Compound & Space group & Method & Result \\
\hline
C14H13NOS & P21 & r2SCAN+rVV10 & C 2p electron count per atom (filled states) 2.8; DOS-weighted average of E − E$_{VBM}$ over occupied C 2p states -4.45 eV; H 1s electron count per atom (filled states) 0.7; DOS-weighted average of E − E$_{VBM}$ over occupied H 1s states -5.51 eV; O 2p electron count per atom (filled states) 4.7; DOS-weighted average of E − E$_{VBM}$ over occupied O 2p states -3.48 eV \\
Hf$_3$CoTe & P2$_1$/m & r²SCAN & Te 5p electron count per atom (filled states) 4.3; barycentre of the filled part of the Te 5p band referenced to the Fermi energy -4.95 eV \\
Y$_2$ZnSb & Amm2 & r2SCAN+rVV10 & Y 4d electron count per atom (filled states) 2.3; barycentre of the filled part of the Y 4d band referenced to the Fermi energy -1.77 eV; Zn 3d electron count per atom (filled states) 9.9; barycentre of the filled part of the Zn 3d band referenced to the Fermi energy -7.30 eV; Sb 5s electron count per atom (filled states) 1.5; barycentre of the filled part of the Sb 5s band referenced to the Fermi energy -10.14 eV \\
CaCm(PO$_4$)$_2$ & P$\bar{1}$ & r²SCAN & Cm 6d PDOS per atom integrated over occupied states 1.2; Cm 6d band centre vs. E$_F$ (occupied states) -3.65 eV; Cm 5f PDOS per atom integrated over occupied states 6.9; Cm 5f band centre vs. E$_F$ (occupied states) -1.26 eV; P 3p electron count per atom (filled states) 1.0; barycentre of the filled part of the P 3p band referenced to the Fermi energy -4.99 eV \\
Rh3CuZn2 & Cmmm & r²SCAN & Rh 4d electron count per atom (filled states) 8.6; barycentre of the filled part of the Rh 4d band referenced to the Fermi energy -2.08 eV; Cu 3d electron count per atom (filled states) 9.6; barycentre of the filled part of the Cu 3d band referenced to the Fermi energy -2.63 eV; Zn 3d electron count per atom (filled states) 10; barycentre of the filled part of the Zn 3d band referenced to the Fermi energy -6.76 eV \\
PdPtCu$_2$ & Fm$\bar{3}$m & r²SCAN & Pd 4d electron count per atom (filled states) 9.5; barycentre of the filled part of the Pd 4d band referenced to the Fermi energy -2.45 eV; Pt 5d electron count per atom (filled states) 9.2; barycentre of the filled part of the Pt 5d band referenced to the Fermi energy -2.64 eV; Cu 3d electron count per atom (filled states) 9.7; barycentre of the filled part of the Cu 3d band referenced to the Fermi energy -2.11 eV \\
Rb$_2$LiVBr$_6$ & C2/m & r2SCAN+U+rVV10 & Rb 4p electron count per atom (filled states) 6.0; DOS-weighted average of E − E$_{VBM}$ over occupied Rb 4p states -9.59 eV; V 3d electron count per atom (filled states) 3.5; DOS-weighted average of E − E$_{VBM}$ over occupied V 3d states -1.58 eV; Br 4p electron count per atom (filled states) 5.6; DOS-weighted average of E − E$_{VBM}$ over occupied Br 4p states -1.71 eV \\
CsBa(CO$_3$)$_2$ & C2/c & r²SCAN & Cs 5p electron count per atom (filled states) 6.0; barycentre of the filled part of the Cs 5p band referenced to the Fermi energy -6.37 eV; Ba 5p electron count per atom (filled states) 5.9; barycentre of the filled part of the Ba 5p band referenced to the Fermi energy -10.83 eV; C 2p electron count per atom (filled states) 1.3; barycentre of the filled part of the C 2p band referenced to the Fermi energy -5.85 eV \\